First-principles data

formula, space group, functional, unit cell volume [Å³], number of atoms in the cell, volume per atom [Å³]
monoclinic Ni3HfGe2, #12, DFT (r2SCAN), 492.5, 36, 13.68